formula  space group  method  remark  result
RuYAsO  P4/nmm  DFT-r2SCAN  metallic, and in good metals electrons carry most of the heat  ratio of bulk to shear moduli (K/G) 2.22; compressional wave velocity 5.06 km s⁻¹; transverse sound velocity 2.69 km s⁻¹; average sound velocity 3.00 km s⁻¹; Debye temperature (Θ_D) 352 K; κ_min 0.90 W/(m·K)
RbAt2F  P4/mmm  r²SCAN+rVV10  -  convex hull distance ΔE_hull 85 meV/atom; crystallographic density D_x 5.95 g cm⁻³; spin-orbit-corrected formation energy per atom -1.344 eV atom⁻¹